First-principles data

Q: What does r²SCAN+rVV10 with HSE06 band edges give for P63/mmc Co(10-10) on P4/nmm CaHBr(001) (remark: this method failed a lab check: a barrier's change between two metals on one substrate)?
A: The electron barrier is 1.42 eV and the hole barrier is 3.73 eV.

Q: What does r²SCAN with HSE06 band edges give for a Pt/ZnTe(001) Schottky junction (remark: this method failed a lab check: a barrier's change between two contacts on one III–V crystal; this method failed a lab check: a barrier's change between two nitrides or other such compounds on Si or Ge)?
A: The electron barrier is 1.22 eV and the hole barrier is 0.743 eV.

Task: estimate the r²SCAN with HSE06 band edges result for a LaSi2/InGaP2(110) Schottky junction (remark: this method failed a lab check: a barrier's change between two contacts on one III–V crystal; this method failed a lab check: a barrier's change between two nitrides or other such compounds on Si or Ge).
Answer: electron barrier 0.778 eV and hole barrier 0.956 eV

Q: What does r²SCAN+rVV10 with HSE06 band edges give for an Im-3m Mo(110) contact to P-4m2 Si3Ge(112) [diamond structure (110)] (remark: this method failed a lab check: a barrier's change between two metals on one substrate)?
A: The electron barrier is 0.320 eV and the hole barrier is 0.505 eV.